Calculated properties

Formula & Symmetry & Theory & Theoretical minimum direct band gap [eV] \\
\hline
tetragonal strontium aluminum telluride SrAl$_{2}$Te$_{4}$ & P4/nbm, #125 & mBJ & 2.085 \\